First-principles data

| Formula | Symmetry | Theory | Result |
|---|---|---|---|
| molybdenum chromium silicide (MoCr2Si) | Ama2 | r²SCAN | elastic constant (C44) 159 GPa; elastic constant (C55) 127 GPa; elastic constant (C66) 131 GPa |
| Ta-Al compound Ta2Al3 | C2/m | r²SCAN | elastic constant (C11) 296 GPa; elastic constant (C12) 92.9 GPa; elastic constant (C13) 67.2 GPa; elastic constant (C22) 224 GPa; elastic constant (C23) 138 GPa; elastic constant (C33) 249 GPa |
| SrTiGeO5 | C2/c | r²SCAN | elastic constant (C44) 24.3 GPa; elastic constant (C55) 88.7 GPa; elastic constant (C66) 57.3 GPa; elastic constant (C15) 51.3 GPa; elastic constant (C25) 7.5 GPa; elastic constant (C35) -19.0 GPa |
| CaAsP2 | P-1 | r²SCAN | elastic constant (C44) 31.1 GPa; elastic constant (C55) 36.5 GPa; elastic constant (C66) 38.4 GPa; elastic constant (C14) 4.1 GPa; elastic constant (C15) -4.4 GPa; elastic constant (C16) -10.3 GPa |
| silver mercury tin selenide (Ag2HgSnSe4) | Pmn2_1 | r2SCAN+rVV10 | elastic constant (C11) 61.9 GPa; elastic constant (C12) 36.1 GPa; elastic constant (C13) 35.5 GPa; elastic constant (C22) 54.3 GPa; elastic constant (C23) 36.2 GPa; elastic constant (C33) 80.1 GPa |
| Mo-Rh-Pt compound MoRhPt6 | C2/m | r²SCAN | elastic constant (C46) -0.5 GPa |
| hafnium telluride (HfTe) | Pnma | r²SCAN | elastic constant (C44) 58.4 GPa; elastic constant (C55) 64.7 GPa; elastic constant (C66) 87.9 GPa |
| YPSe3S | P-1 | r2SCAN+rVV10 | elastic constant (C11) 65.7 GPa; elastic constant (C12) 8.3 GPa; elastic constant (C13) 13.4 GPa; elastic constant (C22) 57.2 GPa; elastic constant (C23) 7.8 GPa; elastic constant (C33) 21.5 GPa |
| Co4Ni | I4/m | r²SCAN | elastic constant (C11) 300 GPa; elastic constant (C12) 153 GPa; elastic constant (C13) 185 GPa; elastic constant (C33) 288 GPa; elastic constant (C44) 146 GPa; elastic constant (C66) 114 GPa |
| C12H22CoN4O6 | P-1 | r2SCAN+rVV10 | elastic constant (C44) 8.0 GPa; elastic constant (C55) 11.5 GPa; elastic constant (C66) 7.7 GPa; elastic constant (C14) -1.5 GPa; elastic constant (C15) -0.3 GPa; elastic constant (C16) -0.6 GPa |
| AlGaMgTe2Se2 | C2 | r2SCAN+rVV10 and r2SCAN | elastic constant (C44) 29.7 GPa; elastic constant (C55) 15.2 GPa; elastic constant (C66) 27.9 GPa; elastic constant (C15) -1.9 GPa; elastic constant (C25) -0.5 GPa; elastic constant (C35) 1.3 GPa |
| Sc8CSe3S4 | R-3m | r²SCAN | elastic constant (C11) 183 GPa; elastic constant (C12) 54.7 GPa; elastic constant (C13) 63.5 GPa; elastic constant (C33) 176 GPa; elastic constant (C44) 77.2 GPa; elastic constant (C14) -16.8 GPa |
| CsCl-type RbCl | - | r2SCAN+rVV10 | elastic constant (C11) 48.3 GPa; elastic constant (C12) 11.0 GPa; elastic constant (C44) 12.0 GPa |
| C22H46N6S2 | P-1 | r2SCAN+rVV10 | elastic constant (C24) 1.3 GPa; elastic constant (C25) 2.9 GPa; elastic constant (C26) 0.9 GPa; elastic constant (C34) 3.9 GPa; elastic constant (C35) -0.1 GPa; elastic constant (C36) 0.5 GPa |
| scandium telluride (Sc5Te2) | Cmcm | r²SCAN | elastic constant (C44) 32.4 GPa; elastic constant (C55) 66.3 GPa; elastic constant (C66) 32.0 GPa |
| strontium zinc tin nitride (Sr2ZnSnN) | P2_1/m | r2SCAN+rVV10 | elastic constant (C11) 87.8 GPa; elastic constant (C12) 31.8 GPa; elastic constant (C13) 28.8 GPa; elastic constant (C22) 87.7 GPa; elastic constant (C23) 30.9 GPa; elastic constant (C33) 75.5 GPa |
| Al3Ir2NiTi2Sc | Amm2 | r²SCAN | elastic constant (C11) 218 GPa; elastic constant (C12) 122 GPa; elastic constant (C13) 127 GPa; elastic constant (C22) 276 GPa; elastic constant (C23) 118 GPa; elastic constant (C33) 269 GPa |
| Ti-Fe-Co compound Ti5FeCo6 | Immm | r²SCAN | elastic constant (C44) 101 GPa; elastic constant (C55) 86.9 GPa; elastic constant (C66) 102 GPa |
| Mg-Au-Ga compound Mg2Au6Ga | P4_2/mnm | r²SCAN | elastic constant (C11) 163 GPa; elastic constant (C12) 92.2 GPa; elastic constant (C13) 107 GPa; elastic constant (C33) 135 GPa; elastic constant (C44) 22.1 GPa; elastic constant (C66) 14.9 GPa |
| Mo4La3O16F | P-1 | r²SCAN | elastic constant (C44) 22.2 GPa; elastic constant (C55) 31.5 GPa; elastic constant (C66) 14.3 GPa; elastic constant (C14) 2.0 GPa; elastic constant (C15) 0.1 GPa; elastic constant (C16) 2.9 GPa |
| holmium ruthenium phosphide (HoRu2P2) | I4/mmm | r²SCAN | elastic constant (C11) 350 GPa; elastic constant (C12) 137 GPa; elastic constant (C13) 102 GPa; elastic constant (C33) 273 GPa; elastic constant (C44) 95.6 GPa; elastic constant (C66) 158 GPa |
| scandium chromium oxide (Sc2Cr2O7) | C2/m | r2SCAN+U | elastic constant (C11) 297 GPa; elastic constant (C12) 120 GPa; elastic constant (C13) 112 GPa; elastic constant (C22) 204 GPa; elastic constant (C23) 122 GPa; elastic constant (C33) 223 GPa |
| lanthanum iridium telluride (La4Ir2Te) | R-3m | r2SCAN+rVV10 | elastic constant (C11) 93.3 GPa; elastic constant (C12) 34.4 GPa; elastic constant (C13) 27.1 GPa; elastic constant (C33) 49.0 GPa; elastic constant (C44) 18.9 GPa; elastic constant (C14) 8.6 GPa |
| yttrium iron gallium carbide (YFe2GaC) | Cmcm | r²SCAN | elastic constant (C11) 163 GPa; elastic constant (C12) 94.6 GPa; elastic constant (C13) 129 GPa; elastic constant (C22) 205 GPa; elastic constant (C23) 50.0 GPa; elastic constant (C33) 227 GPa |
| PdY6As2Se3 | C2/m | r²SCAN | elastic constant (C46) -9.1 GPa |
| K2NaCoC6N6 | P2_1/c | r²SCAN | elastic constant (C44) 8.5 GPa; elastic constant (C55) 5.9 GPa; elastic constant (C66) 11.3 GPa; elastic constant (C15) 0.3 GPa; elastic constant (C25) 1.6 GPa; elastic constant (C35) 0.0 GPa |
| ordered Hg0.8Cd0.2Se | P3m1 | r2SCAN+rVV10 | elastic constant (C11) 70.5 GPa; elastic constant (C12) 48.1 GPa; elastic constant (C13) 39.6 GPa; elastic constant (C33) 82.4 GPa; elastic constant (C44) 10.5 GPa; elastic constant (C14) 0.1 GPa |
| Sc4Pd5Al | P4/mmm | r²SCAN | elastic constant (C11) 167 GPa; elastic constant (C12) 106 GPa; elastic constant (C13) 104 GPa; elastic constant (C33) 187 GPa; elastic constant (C44) 44.1 GPa; elastic constant (C66) 55.0 GPa |
| Rh3SiB | P2_1/m | r²SCAN | elastic constant (C11) 283 GPa; elastic constant (C12) 187 GPa; elastic constant (C13) 247 GPa; elastic constant (C22) 307 GPa; elastic constant (C23) 208 GPa; elastic constant (C33) 314 GPa |
| BaCuCr2O8 | P-1 | r²SCAN | elastic constant (C11) 132 GPa; elastic constant (C12) 33.9 GPa; elastic constant (C13) 41.5 GPa; elastic constant (C22) 85.4 GPa; elastic constant (C23) 32.7 GPa; elastic constant (C33) 61.8 GPa |
| MgN2H6Cl2 | Imma | r2SCAN+rVV10 | elastic constant (C44) 16.2 GPa; elastic constant (C55) 15.2 GPa; elastic constant (C66) 9.4 GPa |
| BaCaAg2As2 | P-3m1 | r2SCAN+rVV10 | elastic constant (C11) 135 GPa; elastic constant (C12) 47.7 GPa; elastic constant (C13) 30.5 GPa; elastic constant (C33) 71.0 GPa; elastic constant (C44) 32.5 GPa; elastic constant (C14) 10.9 GPa |